r2SCAN gives CuAu-ordered Ga₂SbAs [P4̄m2] a hole Fröhlich polaron binding energy of 2 meV and a binding energy Eb of the Frohlich electron polaron of 1 meV.